{"formula": "Ba2 La1 O6 Zr1", "sg": "C2/m, no. 12", "case": "under 8 GPa pressure", "xc": "r²SCAN", "V/N [Å³ per atom]": 15.8}
{"formula": "C16H12N3O4Re", "sg": "P-1", "xc": "r²SCAN+rVV10", "V/N [Å³ per atom]": 10.7}